hexagonal Li2O2 [P63/mmc]
functional: HSEsol
unit cell volume: 62.16 Å³
number of atoms in the cell: 8

rhombohedral Ba3 Mn1 O6 Pd1 [R-3c]
functional: PBE+U
unit cell volume (hexagonal axes, Z = 6): 1048 Å³
volume per atom: 15.88 Å³

monoclinic Cu3 Ge1 O4 [C2/m]
functional: r²SCAN+U
unit cell volume: 179.5 Å³
number of formula units Z: 2
volume per atom: 11.22 Å³

trigonal Al2 B1 Ga1 N4 [P3m1]
functional: rev-vdW-DF2
unit cell volume (Z = 1): 112.5 Å³

SrCuGaTeO6 [P-1]
functional: r²SCAN+U
unit cell volume: 266.8 Å³
number of atoms in the cell: 20

cubic Nb1 Ta4 Ti1 [F-43m]
functional: r2SCAN meta-GGA
unit cell volume: 449.6 Å³
number of formula units Z: 4

orthorhombic S1 Se1 Ti1 [I2_12_12_1]
functional: PET-OMAD-S (machine-learned potential)
unit cell volume (Z = 4): 308.7 Å³

LaScRu [P4/nmm]
functional: DFT (PBEsol)
unit cell volume (6 atoms): 134.9 Å³

orthorhombic Pt2 Ru1 [Cmcm]
functional: r2SCAN meta-GGA
unit cell volume: 176.8 Å³
number of atoms in the cell: 12
volume per atom: 14.74 Å³

monoclinic Co1 Ga2 O6 Sr2 [C2/m]
functional: DFT (PBEsol)
unit cell volume: 297.9 Å³
number of formula units Z: 2

triclinic B4 Cu4 S1 Se6 Te1 [P1]
functional: BEEF-vdW
unit cell volume: 284.8 Å³
number of atoms in the cell: 16

tetragonal Cd1 Cr1 Pt2 [P4/mmm]
functional: HSE06 hybrid DFT
unit cell volume (4 atoms): 63.32 Å³
volume per atom: 15.83 Å³

monoclinic As1 Nb2 O10 Ta1 [Pm]
functional: r2SCAN meta-GGA
unit cell volume: 186.1 Å³
number of formula units Z: 1

InGa4As5 [I-4m2]
functional: r2SCAN meta-GGA
unit cell volume: 476.8 Å³
number of formula units Z: 2

rhombohedral Ba1 Ir1 O6 Ra2 [R-3]
functional: r2SCAN meta-GGA
unit cell volume (hexagonal axes): 521.7 Å³
number of formula units Z: 3

Ca5Bi2Te2S6 [P-3m1]
functional: r²SCAN+rVV10
unit cell volume (15 atoms): 388.8 Å³

monoclinic Cd3 Ni3 S4 [Pm]
functional: PET-OMat-S (machine-learned potential)
unit cell volume: 203.3 Å³
number of formula units Z: 1

orthorhombic Ag3 Au1 Pd4 Sc4 [Imm2]
functional: DFT (PBEsol)
unit cell volume: 411.6 Å³
number of formula units Z: 2

Pt6Tl2P [I4/mmm]
functional: r2SCAN meta-GGA
unit cell volume: 315.4 Å³
number of atoms in the cell: 18

ZrTiF6 [Fm-3m]
functional: r2SCAN meta-GGA
unit cell volume: 553.9 Å³
number of formula units Z: 4

triclinic Cl8 Cu2 Na1 Te1 [P-1]
functional: r²SCAN+rVV10
unit cell volume: 292.2 Å³
number of atoms in the cell: 12

tetragonal Cl7 K3 Si1 [P4/mbm]
functional: SevenNet-l3i5 (machine-learned potential)
unit cell volume (22 atoms): 643.0 Å³
volume per atom: 29.23 Å³

CsCl-type RhZn
functional: r2SCAN meta-GGA
unit cell volume: 26.60 Å³
number of atoms in the cell: 2

monoclinic Br4 Cd1 Pb1 [P2/c]
functional: r²SCAN+rVV10
unit cell volume (Z = 2): 368.2 Å³
volume per atom: 30.68 Å³